## chalcopyrite AgAlTe2, P = 2 GPa
r²SCAN results
volume change: -3.760 %

## Ti5WMn4 in P4/mmm, P = 12 GPa
r²SCAN results
volume change: -5.436 %

## ordered Hf0.75Ti0.25P in P3m1, P = 2.5 GPa
r²SCAN results
volume change: -1.621 %

## hexagonal ZnS, P = 6 GPa
r²SCAN results
volume change: -6.328 %

## ordered Ga0.8Al0.2N in I-4m2, P = 4 GPa
r²SCAN results
volume change: -1.913 %

## ordered Cd0.5Zn0.5SnAs2 in I-4, P = 1.5 GPa
r²SCAN results
volume change: -2.390 %

## BaAl2ZrO6 in P4/mmm, P = 20 GPa
r²SCAN results
volume change: -7.750 %

## Hf5Ge3 in P63/mcm, P = 4 GPa
r²SCAN results
volume change: -2.615 %